Simulation summary

Calculations on monoclinic Sr3Al2P4 (C2/c) with r²SCAN yield a volume of the unit cell (Z = 4) of 897.8 Å³.
With r²SCAN, we obtain for In7GaO12 (R-3) a conventional cell volume (hexagonal axes) of 760.2 Å³ and a number of atoms in the cell of 60.
With r²SCAN, we obtain for monoclinic LiSrInN2 (P2/m) a unit cell volume (Z = 2) of 146.8 Å³.
With r2SCAN+D3(BJ), we obtain for cubic NaAg3Cl4 (P-43m) a unit cell volume (Z = 1) of 215.5 Å³ and a volume per atom of 26.94 Å³.
Calculations on PrNi2Ge2 (I4/mmm) with r²SCAN yield a unit-cell volume (10 atoms) of 168.8 Å³.
Calculations on CdSe (P3221) with DFT-LDA yield a unit cell volume (Z = 3) of 136.3 Å³.
Calculations on hexagonal LaZnSi (P-6m2) with HSE yield a unit cell volume of 68.03 Å³ and a number of atoms in the cell of 3.
Calculations on trigonal LaZrNi2Ge2 (P-3m1) with PET-OMat-S (machine-learned potential) yield a conventional cell volume (6 atoms) of 111.3 Å³.